- film of NiAl(110) on rock salt-structured ZrN(001): r2SCAN+rVV10 interfacial cleavage energy 2.35 J/m2, effective work of adhesion min(W_sep, 2γ_metal) 2.35 J/m2, equilibrium wetting angle θeq 80 deg, interlayer distance at the interface 2.39 Å
- hexagonal VB2(10-11) deposited on hexagonal AlTi4N3(0001): r2SCAN+rVV10 work of separation (WoS) 4.85 J/m2, smallest cross-interface atomic separation 2.14 Å, contact potential difference -0.156 eV